First-principles data

According to DFT (PBEsol), Na2TaNbO6 [Imm2] has a unit cell volume of 246.5 Å³, a number of formula units Z of 2 and a volume per atom of 12.33 Å³.